Computed values

With DFT-r2SCAN, we obtain for GaCsH2 [Cmcm, no. 63] a conventional cell volume (Z = 4) of 360.3 Å³. Calculations on Al3TaTi2 [Pmmm, no. 47] with DFT (LDA) yield a conventional cell volume (6 atoms) of 93.46 Å³. With DFT-PBEsol, we obtain for AuBaSbSe3 [P21/m, no. 11] a conventional cell volume of 318.0 Å³ and a number of formula units Z of 2. With DFT-r2SCAN, we obtain for GaOs3Sc2 [P63/mmc, no. 194] a conventional cell volume (Z = 2) of 198.0 Å³. With PET-OMat-S (machine-learned potential), we obtain for Nb4AgCu3O12 [P1, no. 1] a conventional cell volume of 235.6 Å³ and a number of formula units Z of 1. With PBE+D3(BJ), we obtain for SbPO4 [P21/m, no. 11] a conventional cell volume of 162.5 Å³ and a number of formula units Z of 2. With DFT-PBE, we obtain for bcc W a conventional cell volume (2 atoms) of 31.91 Å³ and a volume per atom of 15.96 Å³. Calculations on cubic HfCaF6 with DFT (LDA) yield a conventional cell volume of 586.7 Å³, a number of formula units Z of 4 and a volume per atom of 18.34 Å³. With DFT-r2SCAN, we obtain for PdCu2O3 [Ama2, no. 40] a conventional cell volume (24 atoms) of 271.4 Å³ and a volume per atom of 11.31 Å³. With DFT-r2SCAN, we obtain for SnGe4Se2Te3 [R3m] a conventional cell volume (hexagonal axes, 30 atoms) of 814.3 Å³. Calculations on Ti2Sm2O5S2 [I4/mmm, no. 139] with SCAN yield a conventional cell volume of 334.6 Å³ and a number of atoms in the cell of 22. Calculations on Cs4Sn4BrCl11 [Pm] with PET-OMAD-S+D3(BJ) (machine-learned potential) yield a conventional cell volume of 586.4 Å³, a number of formula units Z of 1 and a volume per atom of 29.32 Å³. With DFT-PBEsol, we obtain for ZrTaGa4 [P6/mmm] a conventional cell volume (Z = 1) of 98.30 Å³. With DFT-PBE, we obtain for Ac2BaSi2O8 [R-3m, no. 166] a conventional cell volume (hexagonal axes) of 556.1 Å³, a number of atoms in the cell of 39 and a volume per atom of 14.26 Å³. Calculations on WC-type TaAs with SCAN yield a conventional cell volume (2 atoms) of 34.02 Å³ and a volume per atom of 17.01 Å³. With r2SCAN+rVV10, we obtain for PbInTlBr2I2 [Cm, no. 8] a conventional cell volume (Z = 2) of 525.5 Å³. Calculations on C15 CaPd2 [Fd-3m] with DFT-r2SCAN yield a conventional cell volume (24 atoms) of 451.0 Å³ and a volume per atom of 18.79 Å³. With DFT-r2SCAN, we obtain for La3Pa2UN6 [C2/m] a conventional cell volume (24 atoms) of 397.2 Å³. With HISS, we obtain for ZrTi2Nb6 [C2/m] a conventional cell volume of 329.2 Å³ and a number of formula units Z of 2. With DFT-r2SCAN, we obtain for Ag4CuIn3 [P3m1] a conventional cell volume (Z = 1) of 151.6 Å³. With r2SCAN+rVV10, we obtain for ZrICl [P3m1, no. 156] a conventional cell volume of 78.18 Å³, a number of atoms in the cell of 3 and a volume per atom of 26.06 Å³. Calculations on In6Ag4Rb [P-6m2, no. 187] with SevenNet-l3i5 (machine-learned potential) yield a conventional cell volume of 279.6 Å³ and a number of atoms in the cell of 11. Calculations on TaSiC2 [P3m1, no. 156] with DFT-PBEsol yield a conventional cell volume of 140.6 Å³ and a number of atoms in the cell of 12. With r2SCAN+rVV10, we obtain for Sc2Ge [Pnma, no. 62] a conventional cell volume (12 atoms) of 239.3 Å³ and a volume per atom of 19.94 Å³.